Simulation summary

We ran PBE+U on NiAsVO5 [C2/c] and found that its unit-cell volume (32 atoms) is 391.4 Å³ and its volume per atom is 12.23 Å³.

We ran revPBE on Ge$_2$Si [P3m1] and found that its unit-cell volume is 138.4 Å³, its number of atoms in the cell is 6 and its volume per atom is 23.06 Å³.

When NbBiBa$_2$O$_6$ [P-1] is calculated with SevenNet-0 (machine-learned potential), the unit-cell volume (10 atoms) is 163.1 Å³ and the volume per atom is 16.31 Å³.

We ran r2SCAN+D3(BJ)-ATM on Au$_4$Ta [I4/mmm] and found that its unit-cell volume is 173.4 Å³ and its number of atoms in the cell is 10.

We ran GGA-PBEsol on Al$_2$Ga$_3$N$_2$P$_3$ [I-4m2] and found that its unit-cell volume (Z = 2) is 319.7 Å³.

When Ga$_3$PdIr$_2$ [P4/mmm] is calculated with r²SCAN, the unit-cell volume is 84.68 Å³ and the number of atoms in the cell is 6.

We ran GGA-PBEsol on Al$_3$ZnBa [I-4m2] and found that its unit-cell volume (Z = 2) is 223.8 Å³.

We ran HSE06+D3 on AlGaO$_3$ [R-3] and found that its unit-cell volume (hexagonal axes, 30 atoms) is 266.1 Å³.

We ran r²SCAN on Pu$_2$LaO$_6$ [P-3m1] and found that its unit-cell volume is 122.2 Å³ and its number of atoms in the cell is 9.

When NaLiMgZrSe4 [P2/m] is calculated with TM, the unit-cell volume is 170.5 Å³ and the number of atoms in the cell is 8.

We ran r2SCAN+D3(BJ)-ATM on Ag$_2$BeGeO$_4$ [I-4] and found that its unit-cell volume is 186.7 Å³ and its number of atoms in the cell is 16.

When Bi$_2$TcZr$_6$ [P-62m] is calculated with r²SCAN, the unit-cell volume is 204.0 Å³ and the number of atoms in the cell is 9.

We ran GGA-PBEsol on Pd$_4$MnSc$_3$ [P4/mmm] and found that its unit-cell volume (8 atoms) is 133.1 Å³ and its volume per atom is 16.63 Å³.

When La3YCu2 [Pmc21] is calculated with r²SCAN, the unit-cell volume is 329.0 Å³ and the number of formula units Z is 2.

When NaFeO6Br [P312] is calculated with MACE-MPA-0+D3(BJ) (machine-learned potential) (remark: doubtful: it relaxed to a cell whose proportions differ from the given one's by over 8%), the unit-cell volume (9 atoms) is 107.6 Å³.

We ran rVV10 on Pb3Se4 [C2/m] and found that its unit-cell volume is 436.1 Å³, its number of formula units Z is 2 and its volume per atom is 31.15 Å³.

When LuH$_2$S$_2$Cl [P2$_1$/m] is calculated with GGA-PBEsol, the unit-cell volume (12 atoms) is 205.9 Å³.

We ran GGA-PBE on GaIn$_2$P$_2$As [I-4m2] and found that its unit-cell volume (12 atoms) is 306.1 Å³.

When Ag$_2$Au [Immm] is calculated with SevenNet-0 (machine-learned potential), the unit-cell volume (6 atoms) is 108.3 Å³ and the volume per atom is 18.06 Å³.

We ran MACE-MPA-0 (machine-learned potential) on SnCdPb$_2$Se$_4$ [P2/m] and found that its unit-cell volume (Z = 1) is 222.1 Å³.

We ran r²SCAN on NiHf$_3$ [Pm-3n] and found that its unit-cell volume is 150.2 Å³ and its number of formula units Z is 2.

When Ni$_2$LuGe$_2$ [I4/mmm] is calculated with PET-OMat-S (machine-learned potential), the unit-cell volume (Z = 2) is 157.3 Å³.

When PtW [Pmma] is calculated with HSE, the unit-cell volume is 60.41 Å³ and the number of formula units Z is 2.

When ZnS$_2$ [Pa-3] is calculated with GGA-PBEsol, the unit-cell volume (Z = 4) is 205.6 Å³.

We ran PET-OMat-S (machine-learned potential) on NiTiSi$_4$ [R-3m] and found that its unit-cell volume (hexagonal axes) is 267.2 Å³ and its number of formula units Z is 3.

We ran MEAM (force field) on Ni$_3$CoFe$_6$ [P4mm] and found that its unit-cell volume is 115.4 Å³, its number of formula units Z is 1 and its volume per atom is 11.54 Å³.

We ran LDA on In$_2$MgGeN$_4$ [I-42m] and found that its unit-cell volume is 210.3 Å³ and its number of formula units Z is 2.

When Ti$_4$Ge$_2$N$_7$ [R-3m] is calculated with r²SCAN, the unit-cell volume (hexagonal axes, 39 atoms) is 418.9 Å³.

We ran r²SCAN on Hg$_2$Ta$_3$Hf$_4$B$_{12}$ [P-3m1] and found that its unit-cell volume (Z = 1) is 233.1 Å³.

We ran r²SCAN on Cu$_{44}$Sr$_7$As$_{23}$ [Fm-3m] and found that its unit-cell volume (296 atoms) is 4626 Å³ and its volume per atom is 15.63 Å³.

We ran r2SCAN+rVV10 on rock salt LiBr [Fm-3m] and found that its unit-cell volume (Z = 4) is 160.9 Å³.

We ran LDA on ordered AlAs$_{0.25}$P$_{0.75}$ [P-43m] and found that its unit-cell volume is 165.1 Å³ and its number of atoms in the cell is 8.